Crystal  Symmetry  Theory  Result
Ba12Pd5O2  C2/m  DFT-r2SCAN  calculated E_gap 0.0 eV
Na(NH3)I  P21/m  r2SCAN+rVV10  principal component of the electric field gradient at the sodium site -1.75 ×10²¹ V/m²; Na-site field-gradient asymmetry parameter 0.30; magnitude of e²qQ/h at the Na site 4.39 MHz; highest NQR transition frequency for Na 2.23 MHz; principal component of the electric field gradient at the nitrogen site -7.68 ×10²¹ V/m²; N-site field-gradient asymmetry parameter 0.02
Ba2Ag3InGa4  P-4m2  DFT-r2SCAN  rigidity modulus 24.7 GPa; modulus of elasticity in tension 64.3 GPa; Poisson's ratio 0.30; density 6.87 g cm⁻³; inverse volume compressibility 54.1 GPa; universal elastic anisotropy index 0.69
NiPtSi  P4/nmm  DFT-r2SCAN  mean atomic volume 13 A^3/atom